Cr<sub>4</sub>MnAl<sub>2</sub> (I4/mmm, No. 139) / r2SCAN meta-GGA / mass density: 5.58 g/cc / decomposition energy ΔE<sub>d</sub> (compound minus competing phases): 64 meV per atom / cohesion energy: 3.59 eV/atom / DOS at E<sub>F</sub>: 0.42 per eV per atom
Sc<sub>4</sub>Zr<sub>5</sub>S<sub>9</sub> (P-6m2, No. 187) / r²SCAN+rVV10 / mass density: 4.81 g/cc / decomposition energy ΔE<sub>d</sub> (compound minus competing phases): 47 meV per atom / cohesion energy: 6.11 eV/atom / DOS at E<sub>F</sub>: 0.36 per eV per atom
VP<sub>2</sub>O<sub>7</sub> (P2<sub>1</sub>, No. 4) / r²SCAN+U / mass density: 2.97 g/cc / decomposition energy ΔE<sub>d</sub> (compound minus competing phases): -10 meV per atom
Ta2N3F (Amm2) / r2SCAN meta-GGA / mass density: 8.80 g/cc / decomposition energy ΔE<sub>d</sub> (compound minus competing phases): 52 meV per atom / cohesion energy: 6.85 eV/atom
ordered LiIn<sub>0.5</sub>Al<sub>0.5</sub> (R-3m, No. 166) / r2SCAN meta-GGA / mass density: 3.63 g/cc / decomposition energy ΔE<sub>d</sub> (compound minus competing phases): 21 meV per atom / cohesion energy: 2.55 eV/atom / DOS at E<sub>F</sub>: 0.16 per eV per atom
Cs3Rb2Au5 (R-3m) / r2SCAN meta-GGA / mass density: 5.66 g/cc / decomposition energy ΔE<sub>d</sub> (compound minus competing phases): 65 meV per atom / cohesion energy: 2.34 eV/atom
ZrMoGa<sub>3</sub> (C2/m, No. 12) / DFT (PBEsol) / mass density: 8.13 g/cc / DOS at E<sub>F</sub>: 0.40 per eV per atom
arsenolite (As<sub>4</sub>O<sub>6</sub>) (Fd-3m, No. 227) / r²SCAN+rVV10 / mass density: 4.03 g/cc / cohesion energy: 4.23 eV/atom; vs observed: density = 3.87 g/cm³ (arsenolite, 298 K, X-ray density), cohesive energy = 4.1007 eV per atom (arsenolite, 0 K)
CuNiF<sub>6</sub> (P-1, No. 2) / r²SCAN+U / mass density: 4.56 g/cc / decomposition energy ΔE<sub>d</sub> (compound minus competing phases): 24 meV per atom
Mn<sub>7</sub>Sn (Fm-3m, No. 225) / r2SCAN meta-GGA / mass density: 6.432 g/cc / mean nearest-neighbour distance: 2.843 Å / a: 8.040 Å / avg. NN distance at the Sn site (12 neighbors): 2.843 Å
Rb<sub>3</sub>Cu<sub>2</sub>ZnF<sub>9</sub> (Cmcm, No. 63) / r2SCAN meta-GGA / mass density: 4.93 g/cc / decomposition energy ΔE<sub>d</sub> (compound minus competing phases): 19 meV per atom / cohesion energy: 3.80 eV/atom
Sr<sub>5</sub>FeTi<sub>4</sub>O<sub>15</sub> (C2/m, No. 12) / r²SCAN+U / mass density: 5.17 g/cc
Rb3CaY3Te7 (R3m) / r²SCAN+rVV10 / mass density: 4.75 g/cc / decomposition energy ΔE<sub>d</sub> (compound minus competing phases): 31 meV per atom / cohesion energy: 4.19 eV/atom
Ba<sub>2</sub>BiInO<sub>6</sub> (Pn-3, No. 201) / r2SCAN meta-GGA / mass density: 7.60 g/cc
Ba<sub>6</sub>Zn<sub>2</sub>Ga (Fmmm, No. 69) / r²SCAN+rVV10 / mass density: 4.45 g/cc / decomposition energy ΔE<sub>d</sub> (compound minus competing phases): 0 meV per atom / DOS at E<sub>F</sub>: 0.85 per eV per atom
glassy Ni<sub>0.41</sub>Cu<sub>0.24</sub>Al<sub>0.23</sub>P<sub>0.12</sub> / r2SCAN meta-GGA (remark: a learned potential made the glass) / ρ: 6.846 g/cc / mean coordination: 11.783 / mean bond length: 2.539 Å / per-atom formation energy: -0.324 eV/atom
CTeO<sub>5</sub> (P4/nmm, No. 129) / r²SCAN+rVV10 / mass density: 3.70 g/cc / decomposition energy ΔE<sub>d</sub> (compound minus competing phases): 332 meV per atom / cohesion energy: 4.33 eV/atom / DOS at E<sub>F</sub>: 0.11 per eV per atom
AuTeSe (P2/c, No. 13) / r²SCAN+rVV10 / mass density: 9.02 g/cc / decomposition energy ΔE<sub>d</sub> (compound minus competing phases): 41 meV per atom / cohesion energy: 3.06 eV/atom / DOS at E<sub>F</sub>: 0.20 per eV per atom
Y<sub>2</sub>Zr<sub>2</sub>PbSb (Imma, No. 74) / r2SCAN meta-GGA / mass density: 7.271 g/cc / mean nearest-neighbour distance: 3.112 Å / a: 6.178 Å / b-axis length: 6.180 Å / unit-cell edge length c: 16.49 Å / average distance between Pb and its 9 nearest neighbours: 3.142 Å
MgAl<sub>6</sub>O<sub>10</sub> (Cm, No. 8) / HSE06 hybrid DFT / mass density: 3.64 g/cc / decomposition energy ΔE<sub>d</sub> (compound minus competing phases): 37 meV per atom
Ge<sub>3</sub>In<sub>2</sub>Te<sub>6</sub> (R-3m, No. 166) / r²SCAN+rVV10 / mass density: 6.370 g/cc / mean nearest-neighbour distance: 2.927 Å / a: 4.227 Å / unit-cell edge length c: 61.31 Å / avg. NN distance at the In site (6 neighbors): 3.013 Å
Ni3Sn-type La<sub>3</sub>Al (P6<sub>3</sub>/mmc, No. 194) / r2SCAN meta-GGA / mass density: 5.95 g/cc / decomposition energy ΔE<sub>d</sub> (compound minus competing phases): -26 meV per atom / cohesion energy: 4.11 eV/atom / DOS at E<sub>F</sub>: 1.15 per eV per atom; vs observed: density = 5.971 g/cm³ (hexagonal, X-ray density)
PdSi (P2<sub>1</sub>3, No. 198) / r2SCAN meta-GGA / mass density: 7.88 g/cc / cohesion energy: 4.68 eV/atom / DOS at E<sub>F</sub>: 0.213 per eV per atom; vs observed: PdSi (Pnma): density = 7.69 g/cm³
Pb2ScHf6N6 (R-3m) / r2SCAN meta-GGA / mass density: 12.02 g/cc / cohesion energy: 6.66 eV/atom / DOS at E<sub>F</sub>: 0.32 per eV per atom